Computed values

Ni2GeO4 in Fd-3m, temperature: 300, mass of: Ge, mass: 28.1 by Boltzmann equation in the hybrid HSE06, with Ge's mass set to 28.1 (remark: without scattering by spins) => BTE-calculated LTC along the b axis at 300 K using the HSE06 hybrid functional with one element assigned a different mass 30.52 W m⁻¹ K⁻¹, κ_lat,c (300 K, BTE, HSE06, mass substitution on one element) 30.52 W m⁻¹ K⁻¹